Simulation summary

At the HSE06+D3 level, In3O2(OH)4F (P21, #4) shows a unit-cell volume of 302.1 Å³, a number of atoms in the cell of 28 and a volume per atom of 10.79 Å³. According to r²SCAN+rVV10, B2 CoAl (Pm-3m) has a unit cell volume of 22.33 Å³, a number of formula units Z of 1 and a volume per atom of 11.16 Å³. At the GFN1-xTB (tight binding) level, PbGe9 (R3m, #160) shows a conventional cell volume (hexagonal axes) of 775.9 Å³, a number of atoms in the cell of 30 and a volume per atom of 25.86 Å³. At the DFT-r2SCAN level, TiWIr6 (P-6m2) shows a volume of the conventional unit cell (Z = 1) of 114.8 Å³. According to DFT-r2SCAN, SrNi2Zn3 (P6/mmm, #191) has a unit cell volume (6 atoms) of 98.32 Å³ and a volume per atom of 16.39 Å³. According to DFT-r2SCAN, BaTeS3 (R3c, #161) has a unit-cell volume (hexagonal axes) of 921.6 Å³ and a number of formula units Z of 6. At the DFT-PBEsol level, ScNiCr2O6 (R3, #146) shows a cell volume V (hexagonal axes, 30 atoms) of 292.7 Å³ and a volume per atom of 9.758 Å³. According to DFT (LDA), CO2-III (Cmce) has a volume of the conventional unit cell of 145.3 Å³ and a number of atoms in the cell of 12. At the PET-OMat-S (machine-learned potential) level, ThNi4Al8 (I4/mmm) shows a volume of the unit cell of 386.1 Å³ and a number of formula units Z of 2. At the r²SCAN+rVV10 level, ZnCd3O4 (P-43m, #215) shows a unit cell volume of 118.9 Å³ and a number of formula units Z of 1. According to DFT-HSE06, AgCuCdSnSe3S (P1) has a conventional cell volume of 204.9 Å³, a number of formula units Z of 1 and a volume per atom of 25.62 Å³. According to DFT-r2SCAN, NiPt2Sn6 (P-3m1, #164) has a unit cell volume (Z = 1) of 196.6 Å³. At the r²SCAN+rVV10 level, C9H16ClCuNO8 (P-1, #2) shows a volume of the conventional unit cell of 681.1 Å³, a number of atoms in the cell of 72 and a volume per atom of 9.460 Å³. At the DFT (LDA) level, VAu (P21/m, #11) shows a unit cell volume (4 atoms) of 59.68 Å³. According to PET-OMAD-S (machine-learned potential), Bi2S2Te (I4/mmm, #139) has a cell volume of 266.8 Å³, a number of atoms in the cell of 10 and a volume per atom of 26.68 Å³. According to r²SCAN+rVV10+SOC, ordered Cd0.25Mg0.75O (R-3m, #166) has a conventional cell volume (hexagonal axes, 24 atoms) of 243.6 Å³ and a volume per atom of 10.15 Å³.